Computed values

According to r²SCAN+rVV10 shifted to the HSE06 gap, Sr₃Ba₂Sb₄ in P2₁/c, no. 14 has a static index of refraction (electronic only) of 3.13, an ε_inf of 9.78, a n at 589 nm of 3.94, a Δn (long-wavelength limit) of 0.167, a birefringence (λ = 589 nm) of 0.335 and a direct absorption onset at α = 1 μm⁻¹ of 0.96 eV. At the r²SCAN shifted to the HSE06 gap level, EuRb₂P₄O₁₂ in I4̄, no. 82 shows a static index of refraction (electronic only) of 1.55, an ε_inf of 2.40, a n at 589 nm of 1.56, a Δn (long-wavelength limit) of 0.011, a birefringence (λ = 589 nm) of 0.011 and a constringence of 60. According to r²SCAN+U shifted to the HSE06 gap, SnRhMnO₆ in P4₂nm, no. 102 has a static index of refraction (electronic only) of 2.81, an ε_inf of 7.89, a n at 589 nm of 2.38, a Δn (long-wavelength limit) of 0.196, a birefringence (λ = 589 nm) of 0.724 and a direct absorption onset at α = 1 μm⁻¹ of 1.62 eV. At the r²SCAN+rVV10 shifted to the HSE06 gap level, PbAs₂Se₄ in R3̄m, no. 166 shows a static index of refraction (electronic only) of 4.94, an ε_inf of 24.4, a n at 589 nm of 6.88, a Δn (long-wavelength limit) of 0.160, a birefringence (λ = 589 nm) of 0.848 and a direct absorption onset at α = 1 μm⁻¹ of 1.19 eV. At the r²SCAN+U+rVV10 shifted to the HSE06 gap level, VSrTl₂Cl₆ in R3̄, no. 148 shows a static index of refraction (electronic only) of 1.88, an ε_inf of 3.54, a n at 589 nm of 1.93, a Δn (long-wavelength limit) of 0.020, a birefringence (λ = 589 nm) of 0.022 and a constringence of 28. At the r²SCAN+rVV10 shifted to the HSE06 gap level, Pb₂LiRbBr₆ in R3, no. 146 shows a static index of refraction (electronic only) of 2.03, an ε_inf of 4.14, a n at 589 nm of 2.14, a Δn (long-wavelength limit) of 0.005, a birefringence (λ = 589 nm) of 0.002 and a constringence of 13. At the r²SCAN+U shifted to the HSE06 gap level, Mn5(SO3)2(SO4)(OH)4·2H2O in P21/m shows a static index of refraction (electronic only) of 1.67, an ε_inf of 2.79, a n at 589 nm of 1.69, a Δn (long-wavelength limit) of 0.027, a birefringence (λ = 589 nm) of 0.029 and a constringence of 50. At the r²SCAN shifted to the HSE06 gap level, Bi₆MgO₁₅P₂ in C2, no. 5 shows a static index of refraction (electronic only) of 2.09, an ε_inf of 4.36, a n at 589 nm of 2.14, a Δn (long-wavelength limit) of 0.047, a birefringence (λ = 589 nm) of 0.051 and a constringence of 27. At the r²SCAN shifted to the HSE06 gap level, CsNpVO6 in Imma shows a static index of refraction (electronic only) of 2.44, an ε_inf of 5.97, a n at 589 nm of 2.71, a Δn (long-wavelength limit) of 0.187, a birefringence (λ = 589 nm) of 0.269 and a direct absorption onset at α = 1 μm⁻¹ of 2.63 eV. At the r²SCAN shifted to the HSE06 gap level, VUAgO₆ in P2₁/c, no. 14 shows a static index of refraction (electronic only) of 2.11, an ε_inf of 4.47, a n at 589 nm of 2.20, a Δn (long-wavelength limit) of 0.143, a birefringence (λ = 589 nm) of 0.153 and a constringence of 17. At the r²SCAN+U shifted to the HSE06 gap level, CrMnGeF₆ in Cc, no. 9 shows a static index of refraction (electronic only) of 1.55, an ε_inf of 2.39, a n at 589 nm of 1.57, a Δn (long-wavelength limit) of 0.020, a birefringence (λ = 589 nm) of 0.022 and a constringence of 41. According to r²SCAN+rVV10 shifted to the HSE06 gap, Al₄BaTe₇ in Pc, no. 7 has a static index of refraction (electronic only) of 2.64, an ε_inf of 6.98, a n at 589 nm of 2.89, a Δn (long-wavelength limit) of 0.041, a birefringence (λ = 589 nm) of 0.056 and a direct absorption onset at α = 1 μm⁻¹ of 2.69 eV. At the r²SCAN+U shifted to the HSE06 gap level, Mo2(PO4)3 in P1 shows a static index of refraction (electronic only) of 2.06, an ε_inf of 4.24, a n at 589 nm of 1.73, a Δn (long-wavelength limit) of 0.113, a birefringence (λ = 589 nm) of 0.232 and a direct absorption onset at α = 1 μm⁻¹ of 1.27 eV. At the r²SCAN shifted to the HSE06 gap + spin-orbit coupling level, MgPoB₂O₆ in R3̄, no. 148 shows a static index of refraction (electronic only) of 2.07, an ε_inf of 4.27, a n at 589 nm of 2.15, a Δn (long-wavelength limit) of 0.116, a birefringence (λ = 589 nm) of 0.135 and a constringence of 17. According to r²SCAN+U+rVV10 shifted to the HSE06 gap, MoTlK₂Cl₈ in P2/m, no. 10 has a static index of refraction (electronic only) of 1.87, an ε_inf of 3.50, a n at 589 nm of 1.92, a Δn (long-wavelength limit) of 0.135, a birefringence (λ = 589 nm) of 0.313 and a direct absorption onset at α = 1 μm⁻¹ of 1.78 eV. At the r²SCAN shifted to the HSE06 gap level, TaBiRa₂O₆ in R3̄, no. 148 shows a static index of refraction (electronic only) of 2.20, an ε_inf of 4.84, a n at 589 nm of 2.27, a Δn (long-wavelength limit) of 0.003, a birefringence (λ = 589 nm) of 0.002 and a constringence of 23. At the r²SCAN shifted to the HSE06 gap level, Be₂K₂Si₃O₉ in P2₁/c, no. 14 shows a static index of refraction (electronic only) of 1.54, an ε_inf of 2.38, a n at 589 nm of 1.55, a Δn (long-wavelength limit) of 0.011, a birefringence (λ = 589 nm) of 0.011 and a constringence of 84. According to r²SCAN+U+rVV10 shifted to the HSE06 gap, MoRb₂OBr₅ in I4mm, no. 107 has a static index of refraction (electronic only) of 1.94, an ε_inf of 3.77, a n at 589 nm of 2.05, a Δn (long-wavelength limit) of 0.018, a birefringence (λ = 589 nm) of 0.012 and a direct absorption onset at α = 1 μm⁻¹ of 2.65 eV. According to r²SCAN shifted to the HSE06 gap, SnGa₂MgN₄ in I4̄2m, no. 121 has a static index of refraction (electronic only) of 2.29, an ε_inf of 5.26, a n at 589 nm of 2.44, a Δn (long-wavelength limit) of 0.010, a birefringence (λ = 589 nm) of 0.006 and a direct absorption onset at α = 1 μm⁻¹ of 2.43 eV. At the r²SCAN+U shifted to the HSE06 gap level, FeCsF₄ in P4/nmm, no. 129 shows a static index of refraction (electronic only) of 1.56, an ε_inf of 2.44, a n at 589 nm of 1.58, a Δn (long-wavelength limit) of 0.027, a birefringence (λ = 589 nm) of 0.030 and a constringence of 44. At the r²SCAN+rVV10 shifted to the HSE06 gap level, PtRb₄P₂ in R3̄m, no. 166 shows a static index of refraction (electronic only) of 2.49, an ε_inf of 6.22, a Δn (long-wavelength limit) of 0.988, a birefringence (λ = 589 nm) of 5.744 and a direct absorption onset at α = 1 μm⁻¹ of 1.10 eV. At the r²SCAN+rVV10 shifted to the HSE06 gap level, NaH₄PO₈S in P2₁, no. 4 shows a static index of refraction (electronic only) of 1.53, an ε_inf of 2.33, a n at 589 nm of 1.54, a Δn (long-wavelength limit) of 0.048, a birefringence (λ = 589 nm) of 0.049 and a constringence of 91. At the r²SCAN+rVV10 shifted to the HSE06 gap level, C₃H₄N₆O₄ in Pna2₁, no. 33 shows a static index of refraction (electronic only) of 2.03, an ε_inf of 4.14, a n at 589 nm of 2.37, a Δn (long-wavelength limit) of 0.196, a birefringence (λ = 589 nm) of 0.499 and a direct absorption onset at α = 1 μm⁻¹ of 2.55 eV. At the r²SCAN+U shifted to the HSE06 gap level, MoMgNa₂O₄ in P2/m, no. 10 shows a static index of refraction (electronic only) of 2.00, an ε_inf of 3.98, a n at 589 nm of 1.93, a Δn (long-wavelength limit) of 0.238, a birefringence (λ = 589 nm) of 0.236 and a direct absorption onset at α = 1 μm⁻¹ of 1.72 eV. At the r²SCAN shifted to the HSE06 gap level, Ca6Si2NH in P21/c shows a static index of refraction (electronic only) of 3.22, an ε_inf of 10.4, a n at 589 nm of 4.02, a Δn (long-wavelength limit) of 0.022, a birefringence (λ = 589 nm) of 0.116 and a direct absorption onset at α = 1 μm⁻¹ of 1.39 eV. At the r²SCAN shifted to the HSE06 gap level, Cr₂GaCsO₈ in P3̄m1, no. 164 shows a static index of refraction (electronic only) of 1.94, an ε_inf of 3.77, a n at 589 nm of 2.02, a Δn (long-wavelength limit) of 0.012, a birefringence (λ = 589 nm) of 0.008 and a constringence of 16. At the r²SCAN+rVV10 shifted to the HSE06 gap level, Na6MnTe4 in P63mc shows a static index of refraction (electronic only) of 2.20, an ε_inf of 4.85, a n at 589 nm of 2.38, a Δn (long-wavelength limit) of 0.004, a birefringence (λ = 589 nm) of 0.007 and a direct absorption onset at α = 1 μm⁻¹ of 2.70 eV. According to r²SCAN+U+rVV10 shifted to the HSE06 gap, KCrVCl6 in P-31c has a static index of refraction (electronic only) of 1.84, an ε_inf of 3.37, a n at 589 nm of 2.61, a Δn (long-wavelength limit) of 0.113, a birefringence (λ = 589 nm) of 1.195 and a direct absorption onset at α = 1 μm⁻¹ of 2.00 eV. According to r²SCAN shifted to the HSE06 gap, In₆PoO₁₂ in R3̄, no. 148 has a static index of refraction (electronic only) of 2.12, an ε_inf of 4.51, a n at 589 nm of 2.27, a Δn (long-wavelength limit) of 0.045, a birefringence (λ = 589 nm) of 0.057 and a direct absorption onset at α = 1 μm⁻¹ of 2.49 eV. At the r²SCAN shifted to the HSE06 gap level, BaGaB₄O₈(OH)·H₂O in C2/c, no. 15 shows a static index of refraction (electronic only) of 1.60, an ε_inf of 2.55, a n at 589 nm of 1.61, a Δn (long-wavelength limit) of 0.053, a birefringence (λ = 589 nm) of 0.055 and a constringence of 75. According to r²SCAN+rVV10 shifted to the HSE06 gap, C₁₄H₁₆O₂ in P1̄, no. 2 has a static index of refraction (electronic only) of 1.69, an ε_inf of 2.85, a n at 589 nm of 1.71, a Δn (long-wavelength limit) of 0.122, a birefringence (λ = 589 nm) of 0.134 and a constringence of 48. According to r²SCAN shifted to the HSE06 gap, Ba2MgF6 in I4/mmm has a static index of refraction (electronic only) of 1.53, an ε_inf of 2.35, a n at 589 nm of 1.54, a Δn (long-wavelength limit) of 0.003, a birefringence (λ = 589 nm) of 0.003 and a constringence of 97.